Calculated properties

crystal	symmetry	method	formation energy per atom [eV atom⁻¹]
Cs2SI3ClBr2	Fmm2	DFT (PBEsol)	-0.96